With SevenNet-0 (machine-learned potential), we obtain for thortveitite-type In2Si2O7 a unit-cell volume (22 atoms) of 273.3 Å³.
Calculations on Zr5C2N3 (R-3m) with MACE-MPA-0 (machine-learned potential) yield a unit cell volume (hexagonal axes) of 375.9 Å³ and a number of formula units Z of 3.
With r2SCAN+rVV10, we obtain for tantalum molybdenum carbide (TaMoC2) (R-3m) a cell volume V (hexagonal axes, Z = 3) of 128.3 Å³.
Calculations on In3AlSb3As (Pmm2) with HSE06 hybrid DFT yield a conventional cell volume of 253.9 Å³ and a number of atoms in the cell of 8.